According to r2SCAN+rVV10, K2NpGeTe4 [P2/m] has an electric field gradient Vzz at Ge of 2.44 ×10²¹ V/m², a Ge quadrupolar asymmetry parameter ηQ of 0.34, a magnitude of CQ(Ge) of 11.6 MHz and a highest ν_NQR(Ge) of 1.91 MHz.